{"formula": "Sc4IrCo", "sg": "P4/mmm", "xc": "PBEsol+DMFT", "electronic heat capacity coefficient [mJ/(mol K²)]": 20.574}
{"formula": "Nb2Co3Cu", "sg": "R-3m", "xc": "PBEsol+DMFT", "electronic heat capacity coefficient [mJ/(mol K²)]": 22.656}
{"formula": "Co2GaGe2", "sg": "P-3m1", "case": "(0001) surface, 4.7 Å film", "xc": "PBEsol+DMFT", "electronic heat capacity coefficient [mJ/(mol K²)]": 13.040}
{"formula": "Y6IrS4", "sg": "Cmcm", "xc": "DFT (r2SCAN)", "E_above_hull [meV atom⁻¹]": 0.0, "cohesive energy E_c [eV/atom]": 5.83, "density of states at the Fermi energy [per eV per atom]": 0.41, "bare electronic specific heat coefficient γ [mJ/(mol K²)]": 10.6, "density [g/cm3]": 5.68, "energy of formation including the spin-orbit interaction [eV/atom]": -1.859}